First-principles data

With r²SCAN+rVV10, we obtain for La2Sb (space group I4/mmm) a volume of the conventional unit cell (12 atoms) of 389.9 Å³ and a volume per atom of 32.49 Å³.

With DFT-LDA, we obtain for L10 FeNi (space group P4/mmm) a unit-cell volume (2 atoms) of 20.72 Å³.

Calculations on RbSc4Se5 (space group R3m) with r²SCAN+rVV10 yield a cell volume (hexagonal axes, Z = 3) of 684.3 Å³.

With r2SCAN meta-GGA, we obtain for NiCuGa (space group Amm2) a unit cell volume of 167.6 Å³, a number of formula units Z of 4 and a volume per atom of 13.97 Å³.

With GGA-PBEsol, we obtain for TiCoAl4 (space group Amm2) a conventional cell volume of 170.3 Å³ and a number of atoms in the cell of 12.

Calculations on Te5Se7 (space group P1) with r²SCAN+D3(BJ) (remark: doubtful: it relaxed to a cell whose proportions differ from the given one's by over 8%) yield a conventional cell volume of 360.3 Å³ and a number of atoms in the cell of 12.

Calculations on hexagonal close-packed ruthenium with GGA-PBEsol yield a cell volume (2 atoms) of 26.61 Å³ and a volume per atom of 13.30 Å³.

With r2SCAN meta-GGA, we obtain for LaDyGe (space group I4/mmm) a unit cell volume (12 atoms) of 340.4 Å³ and a volume per atom of 28.37 Å³.

Calculations on W2FeNiB2 (space group Pmn21) with r2SCAN meta-GGA yield a volume of the conventional unit cell (Z = 2) of 123.7 Å³ and a volume per atom of 10.31 Å³.

Calculations on K3Hf4Ta2N9 (space group C2/m) with r2SCAN meta-GGA yield a unit cell volume (36 atoms) of 482.4 Å³.

Calculations on PtSSe (space group C2/m) with rVV10 yield a unit-cell volume (Z = 4) of 264.9 Å³.

With MACE-MPA-0 (machine-learned potential), we obtain for NbIrCoCu (space group F-43m) a unit-cell volume (Z = 4) of 223.7 Å³.

Calculations on YSi2Ge2 (space group P-3m1) with r2SCAN meta-GGA yield a cell volume of 100.5 Å³ and a number of atoms in the cell of 5.

Calculations on Ca2Sc2CAs2 (space group I4/mmm) with r²SCAN+rVV10 yield a unit cell volume of 290.8 Å³ and a number of formula units Z of 2.

With PBE+D3(BJ), we obtain for CdI2-type titanium ditelluride a volume of the unit cell of 75.46 Å³, a number of formula units Z of 1 and a volume per atom of 25.15 Å³.

Calculations on Re8RuOs (space group Amm2) with r2SCAN meta-GGA yield a unit cell volume (20 atoms) of 290.0 Å³.

With r2SCAN meta-GGA, we obtain for GaGe (space group F-43m) a unit cell volume (8 atoms) of 186.1 Å³.

With RPBE, we obtain for TiP-type hafnium phosphide a volume of the conventional unit cell of 146.9 Å³ and a number of atoms in the cell of 8.

With r²SCAN+rVV10, we obtain for Cd(NH2)I (space group Pmma) a unit cell volume (10 atoms) of 184.3 Å³.

With WC, we obtain for Ni3Sn2Bi2 (space group C2/m) a cell volume V of 269.3 Å³ and a number of atoms in the cell of 14.

With r2SCAN meta-GGA, we obtain for MgCO3 (space group P321) a unit cell volume (15 atoms) of 140.5 Å³.

Calculations on FeCu2Al4 (space group I4/mmm) with EAM (force field) yield a cell volume V (Z = 2) of 216.0 Å³ and a volume per atom of 15.43 Å³.

With r²SCAN+rVV10, we obtain for CdBiSb (space group P1) a unit cell volume (Z = 2) of 173.3 Å³.

Calculations on Sc3Si3H2 (space group Cmcm) with GGA-PBEsol yield a volume of the conventional unit cell of 426.6 Å³ and a number of formula units Z of 4.